Calculated properties

Crystal; Symmetry; Functional; Remark; Result
Cu2MgSiTe4; I-42m; r²SCAN; -; "unit cell volume (16 atoms) 443.5 Å³; volume per atom 27.72 Å³"
TaNb2WRu2; P4mm; DFT-LDA; -; "unit cell volume 92.84 Å³; number of atoms in the cell 6; volume per atom 15.47 Å³"
Ca4Ni4Al; C2/m; r²SCAN; -; "unit cell volume 367.3 Å³; number of formula units Z 2; volume per atom 20.41 Å³"
ThIrGa; P-62m; GGA-PBEsol; -; unit cell volume (9 atoms) 180.0 Å³
InAlBSb3; P3m1; MS0; -; "unit cell volume 164.0 Å³; number of formula units Z 1"
Pd5Ag2Si3; P1; r²SCAN; -; "unit cell volume 1191 Å³; number of formula units Z 8"
Nb4ZnAlC2; P-6m2; r²SCAN; -; "unit cell volume 116.7 Å³; number of atoms in the cell 8"
SO; P1; r2SCAN+rVV10; -; unit cell volume (64 atoms) 1276 Å³
cuprite (Cu2O); -; r²SCAN; -; unit cell volume (6 atoms) 76.54 Å³
Al2Ge2O7; C2/c; r²SCAN; -; "unit cell volume (44 atoms) 506.0 Å³; volume per atom 11.50 Å³"
NaMn2SbTe; I41md; r2SCAN+rVV10; -; unit cell volume (20 atoms) 536.2 Å³
La2S2Te; I4/mmm; MACE-MPA-0 (machine-learned potential); -; "unit cell volume 310.4 Å³; number of atoms in the cell 10"
NiSe2; Pa-3; DFT-LDA; -; unit cell volume (12 atoms) 192.9 Å³
Pd4Cd3Al; I4/mmm; MACE-MPA-0 (machine-learned potential); -; "unit cell volume (16 atoms) 269.3 Å³; volume per atom 16.83 Å³"
WTa2Co; R-3m; PET-OMat-S (machine-learned potential); -; "unit cell volume (hexagonal axes, Z = 3) 193.0 Å³; volume per atom 16.08 Å³"
MnWFeB2; Cmmm; GGA-PBEsol; -; "unit cell volume (Z = 4) 186.8 Å³; volume per atom 9.340 Å³"
Te4TiGeO12; P-1; SevenNet-0 (machine-learned potential); -; "unit cell volume (Z = 1) 297.6 Å³; volume per atom 16.53 Å³"
Ni2Au2In5Bi; P3m1; HSE; doubtful: it relaxed to a cell whose proportions differ from the given one's by over 8%; "unit cell volume 210.4 Å³; number of atoms in the cell 10"
LuMn4Si3; Cmcm; r²SCAN; -; "unit cell volume 445.4 Å³; number of formula units Z 4"
In4AlAs3Sb2; R3m; HSE; -; "unit cell volume (hexagonal axes) 896.6 Å³; number of formula units Z 3"
LaZnAl; Imm2; HSE; -; "unit cell volume 279.6 Å³; number of formula units Z 4"
Ba2Ca2As2O; I4/mmm; r²SCAN; -; "unit cell volume (Z = 2) 377.4 Å³; volume per atom 26.96 Å³"
Ti3Nb2Cr3N8; Pm; SevenNet-0 (machine-learned potential); -; "unit cell volume 156.8 Å³; number of formula units Z 1"
L12 TiPt3; Pm-3m; GGA-PBEsol; -; unit cell volume (Z = 1) 59.29 Å³
BaLaCoO4; P4/nmm; r²SCAN; -; "unit cell volume (14 atoms) 190.8 Å³; volume per atom 13.63 Å³"
Sr2TiN2Br2; I4/mmm; GGA-PBEsol; -; "unit cell volume 273.8 Å³; number of formula units Z 2"
Tl2MgS4; Fd-3m; r2SCAN+rVV10; -; "unit cell volume 1326 Å³; number of formula units Z 8"
MgCu2SnTe4; I-4; PET-MAD-S 1.6 (machine-learned potential); -; "unit cell volume 480.1 Å³; number of atoms in the cell 16"
LaHf2Ga2; I4/mmm; GGA-PBEsol; -; unit cell volume (Z = 2) 224.6 Å³
YSc6GaN8; Pm; DFT-LDA; -; "unit cell volume 178.7 Å³; number of atoms in the cell 16"
Zn2SnSiN4; Pc; PET-OMAD-S+D3(BJ) (machine-learned potential); -; "unit cell volume 184.5 Å³; number of formula units Z 2"
YAuSn; P63mc; r²SCAN; -; unit cell volume (6 atoms) 141.2 Å³